{"formula": "L21 Co₂FeAl", "xc": "r2SCAN", "zero-point lattice expansion ΔV/V [% of volume]": 0.57, "300 K volume [Å3/atom]": 11.44, "mass density at room temperature [g cm⁻³]": 7.28, "B_static [GPa]": 198, "B(0 K) [GPa]": 193, "B(300 K) [GPa]": 189}